Calculated properties

| Compound | Symmetry | System | Theory | Remark | Result |
|---|---|---|---|---|---|
| Mg₂CrF₆ | P4₂/mnm | - | r²SCAN+U | - | energy above hull 33 meV/atom; density 3.47 g/cm³ |
| Y₃AsTe₂ | C2/m | - | r²SCAN+rVV10 | - | computed band gap with spin-orbit coupling 0.00 eV |
| MgMnSe₂ | Pna2₁ | - | r²SCAN+rVV10 | - | mean Bader charge (Mg) 1.65 e; mean Bader charge (Mn) 1.14 e; mean Bader charge (Se) -1.39 e |
| ZrZnGe | Pnma | (013) surface | r2SCAN | - | surface energy 1.3 J/m2 |
| (001) Cd₂GeSiAs₄ surface | I-4 | top layer a half-occupied layer of CdGe, then 2 As, from the bulk band edges | HSE06 | - | surface electron affinity 4.0 eV |
| AgSi₂BO₆ | C2/c | 300 K | r2SCAN | - | median speed (heat carriers along the worst direction) 1.9 km/s; median lifetime (heat carriers along the worst direction) 1.0 ps |
| MgGaON | Pca2₁ | - | r2SCAN | - | bulk over shear modulus 2.09; longitudinal sound speed 7.57 km/s; transverse sound speed 4.10 km/s; mean sound speed 4.57 km/s; Debye temperature 599 K; minimum lattice thermal conductivity 1.7 W/(m K) |
| BaCoNiP₂ | I-4m2 | - | r2SCAN | - | computed band gap 0.0 eV |
| AuCu₃–α-Ga₂O₃(11-20) interface | - | - | r²SCAN with HSE06 band edges | this method failed its lab check | electron barrier 1.48 eV; hole barrier 3.15 eV |
| Ca₄Ag₂ZnIn | R-3m | - | r2SCAN | - | states at the Fermi level per eV per atom of its element (Ca 3d) 0.48; states at the Fermi level per eV per atom of its element (Ag 4d) 0.037; states at the Fermi level per eV per atom of its element (Zn 3d) 0.003; states at the Fermi level per eV per atom of its element (In 5s) 0.028; states at the Fermi level per eV per atom of its element (In 5p) 0.46 |
| Li₈TcO₆ | R-3 | - | r2SCAN | - | volume 8 Å³/atom |
| ZnPt₃O₆ | Cmmm | - | HSE06 with spin-orbit coupling | - | inversion energy by HSE06 (negative if inverted) 1.12 eV; band gap by HSE06 with spin-orbit coupling 1.11 eV |
| La3Mg2RuO9 | P21/c | 99Ru Mössbauer spectrum | r2SCAN | - | isomer shift against Ru metal (Ru) 0.06 mm/s; quadrupole coupling (Ru) 0.04 mm/s; field gradient Vzz (Ru) 0.45 ×10²¹ V/m² |
| CuSnSbSe3 | P21/m | electrons | HSE06 + spin-orbit coupling | - | Seebeck coefficient at 900 K (doping 1e+18 per cm³) -88 μV/K; Seebeck coefficient at 900 K (doping 1e+19 per cm³) -406 μV/K; Seebeck coefficient at 900 K (doping 1e+20 per cm³) -298 μV/K; Seebeck coefficient at 900 K (doping 1e+21 per cm³) -120 μV/K |
| Y₆In₅Ga | Cmmm | - | r2SCAN | - | unscreened plasma energy of free electrons 3.55 eV; least unscreened plasma energy over polarisations 3.42 eV; lowest plasmon 12.63 eV; plasmonic quality −ε1/ε2 at 633 nm 0.14; sunlight absorbed by an opaque piece 39 %; daylight through a 10 nm film 18 % |
| RbGeCl3 | Cmcm | - | WC | - | hole mass (harmonic mean over directions) 0.648 m_e |